{"compound": "monoclinic ZrO2", "space_group": "P2_1/c", "system": "Ge–Y complex (Ge(Zr)–Y(Zr))", "method": "PBE0", "remark": "the host may rearrange around Ge_Zr–Y_Zr(+1)", "(0/1+) level relative to the valence band maximum [eV]": 0.70}
{"compound": "monoclinic C6H14Cl2MnN2O4", "space_group": "P2_1", "method": "r2SCAN+rVV10", "density-of-states mass of conduction electrons [m0]": 9.2, "300 K effective density of conduction-band states N_C [per cm³]": 6.9e+20, "energy of the next same-spin conduction band above the lowest conduction band [eV]": 0.03, "m*_DOS,h [m0]": 21, "effective density of states in the valence band at room temperature [per cm³]": 2.5e+21, "separation of the two highest valence bands in the VBM spin channel [eV]": 0.12}
{"compound": "tetragonal YbPb intermetallic", "space_group": "P4/mmm", "method": "DFT-r2SCAN", "average QTAIM atomic volume of Yb [Å^3]": 19.1, "average QTAIM atomic volume of Pb [Å^3]": 37.6}
{"compound": "HfV/a-Al2O3", "method": "r2SCAN with HSE06 band edges", "remark": "a learned potential made the glass; doubtful", "Schottky barrier height for holes [eV]": 4.75}